First-principles data

rhombohedral ZnZrO3 (zinc zirconate) (R3c, #161) by rigid-ion Morse (force field) -> cell volume (hexagonal axes) 346.2 Å³, number of atoms in the cell 30
WCoPt6 (Fmmm) by DFT (PBEsol) -> unit cell volume (Z = 4) 465.3 Å³